Computed values

Q: What does r²SCAN+rVV10 give for non-crystalline Si–Li–O (30.2 at.% Si, 6.2 at.% Li and 63.6 at.% O) (remark: a learned potential made the glass; this method failed its lab check; its conductivities tend to be low)?
A: The AF thermal conductivity at 300 K is 0.937 W/(m·K) and the D$_{th}$ at 300 K is 0.523 mm²/s.

Q: What does r²SCAN+rVV10 give for amorphous Ge25As24Te51 (remark: a learned potential made the glass; this method failed its lab check; its conductivities tend to be low)?
A: The AF thermal conductivity at 300 K is 0.134 W/(m·K) and the D$_{th}$ at 300 K is 0.107 mm²/s.

Q: What does r²SCAN+rVV10 give for amorphous Y93Hf7 oxide (remark: a learned potential made the glass; this method failed its lab check; its conductivities tend to be low)?
A: The AF thermal conductivity at 300 K is 0.932 W/(m·K) and the D$_{th}$ at 300 K is 0.398 mm²/s.